ScTaPt2Sn2 (I-42d) was studied in HSE06 with spin-orbit coupling, where its spin-orbit split-off energy Δ_SO (HSE06) equals 0.412 eV, its HSE06 spin-splitting energy ΔE at the VBM equals 74 meV, its Rashba parameter at the valence band maximum (HSE06) equals 0.05 eV Å, its proportion of spin along one axis at the top of the valence band (HSE06 functional) equals 53 %, its overall uniaxial spin fraction at the valence band maximum in HSE06 equals 53 % and its HSE06 VBM valley splitting equals 0.000 meV.